Calculated properties

Calculations on Ba4SrU3O12 (C2) with HSE06 yield a theoretical Eg (direct) of 1.97 eV.
Calculations on F8 Sb2 Zn1 (#12) with HSE06 yield a theoretical Eg (direct) of 5.87 eV and a theoretical band gap in the presence of spin-orbit coupling of 5.65 eV.
With HSE06, we obtain for orthorhombic BeSiN2 (#33) a theoretical Eg (direct) of 6.66 eV.
With HSE06, we obtain for Mg1 Mn6 O24 P6 (#1) a theoretical Eg (direct) of 1.91 eV.
Calculations on Ti2Se3 (titanium selenide) (#167) with HSE06 yield a theoretical Eg (direct) of 0.42 eV.
Calculations on RbH2AsO4 (Fdd2) with r²SCAN yield a theoretical Eg (direct) of 4.83 eV.
With r2SCAN+rVV10, we obtain for C12H17NOZn (#2) a theoretical Eg (direct) of 2.24 eV.
Calculations on Cs3RbMo2O8 (cesium rubidium molybdenum oxide) (#164) with HSE06 yield a theoretical Eg (direct) of 6.14 eV and a theoretical band gap in the presence of spin-orbit coupling of 6.09 eV.
Calculations on Cs2SrThO4 (cesium strontium thorium oxide) (#10) with HSE06 yield a theoretical Eg (direct) of 3.70 eV, a theoretical band gap in the presence of spin-orbit coupling of 3.56 eV and a theoretical smallest direct gap including spin–orbit coupling (SOC) of 3.58 eV.
Calculations on Ag2 S3 Se1 Sn1 Sr1 (#1) with r2SCAN+rVV10 yield a theoretical Eg (direct) of 0.98 eV and a theoretical band gap in the presence of spin-orbit coupling of 0.41 eV.
Calculations on KLiCrCl6 (potassium lithium chromium chloride) (#5) with HSE06 yield a theoretical Eg (direct) of 1.34 eV.
With HSE06, we obtain for LiVMoF6 (P-31c) a theoretical Eg (direct) of 3.73 eV.